DFT results

crystal, space group, functional, result
CsMnBr3, P63/mmc, vdW-DF2, cell volume (Z = 2) 349.8 Å³
Zr4Cu3Ni5Sn4, P-43m, r2SCAN+rVV10, unit-cell volume 248.8 Å³; number of atoms in the cell 16
CsGeO6I, P312, MACE-MPA-0 (machine-learned potential), unit cell volume (Z = 1) 161.3 Å³
Al2InN3, Cmc21, DFT-PBE, cell volume (24 atoms) 292.0 Å³
CaTi2MoN4, P63/mmc, DFT-r2SCAN, volume of the conventional unit cell 168.5 Å³; number of formula units Z 2; volume per atom 10.53 Å³
Hf3Si3N8, R3, DFT-PBE, cell volume V (hexagonal axes) 500.9 Å³; number of formula units Z 3; volume per atom 11.93 Å³
AgCu2GaS4, Pmn21, PET-OMAD-S (machine-learned potential), volume of the unit cell 300.1 Å³; number of formula units Z 2
V3Mo2, R-3m, r2SCAN+SOC, volume of the conventional unit cell (hexagonal axes) 211.8 Å³; number of atoms in the cell 15
PbS2, Pa-3, r2SCAN+rVV10, conventional cell volume (12 atoms) 326.4 Å³
Ba4AsI5, Immm, MACE-MPA-0 (machine-learned potential), cell volume V (20 atoms) 951.0 Å³; volume per atom 47.55 Å³
V7Co6, R-3m, MEAM (force field), "cell volume (hexagonal axes, 39 atoms) 478.1 Å³"
V2TeO7, P21212, DFT-r2SCAN, conventional cell volume 334.8 Å³; number of formula units Z 2
Ba3Lu2Cu2O5Te2, I4/mmm, SCAN, unit cell volume (Z = 2) 545.7 Å³; volume per atom 19.49 Å³
Hf6Fe16Si7, Fm-3m, DFT-r2SCAN, unit cell volume (Z = 4) 1537 Å³; volume per atom 13.25 Å³
Cu2Ni3Sn2, Cm, PET-OMat-S (machine-learned potential), cell volume 217.0 Å³; number of atoms in the cell 14; volume per atom 15.50 Å³
Pb3CdSe2Te2, C2/m, DFT-PBEsol, conventional cell volume (Z = 2) 467.9 Å³
Cu3CdTi4O12, Im-3, r2SCANh, volume of the unit cell 399.2 Å³; number of formula units Z 2
Ti3Nb, Amm2, PET-OMAD-S (machine-learned potential), conventional cell volume (Z = 2) 134.5 Å³; volume per atom 16.81 Å³
YAlCO, R-3m, SOGGA, unit cell volume (hexagonal axes) 314.7 Å³; number of formula units Z 6; volume per atom 13.11 Å³
SmPb2VO6, C2/c, PBE+U, cell volume (Z = 4) 572.4 Å³; volume per atom 14.31 Å³
Ga2Al4N3Sb3, P3m1, rVV10, conventional cell volume (Z = 1) 222.0 Å³
Ru2CuAl3, P4/mmm, DFT-r2SCAN, conventional cell volume (Z = 1) 79.19 Å³; volume per atom 13.20 Å³
LaScO3, P-6m2, DFT-PBEsol, unit cell volume (Z = 1) 91.46 Å³
CH2P4, P1, rVV10, cell volume (7 atoms) 132.7 Å³; volume per atom 18.96 Å³